r²SCAN gives Ta2Hf2C2AsP in R3m a V/N of 14.5 Å³/atom.